Cl8 Na1 Sn2 Y1 (P2/m, monoclinic) by r2SCAN+rVV10 => volume 28.6 Å³ per atom
Ga2 Mn1 Ta6 (P-62m, hexagonal) by r²SCAN => quadrupole coupling size (Ga) 28.6 MHz, highest NQR line (Ga) 14.3 MHz
Li2 Nb4 O13 Sr2 (I4/mmm, tetragonal) by r2SCAN + spin-orbit coupling => valence spin splitting 0.00 meV, valence spin splitting coefficient α 0.00 eV Å, conduction spin splitting 0.00 meV, conduction spin splitting coefficient α 0.00 eV Å
Nb2 O9 Ra3 V1 (P-3m1, trigonal) by r2SCAN+U shifted to the HSE06 gap => refractive index at long wavelengths 2.44, electronic permittivity 5.94, refractive index at 589 nm 3.33, birefringence at long wavelengths 0.043, birefringence at 589 nm 0.534, onset of direct absorption at 1 per μm 2.08 eV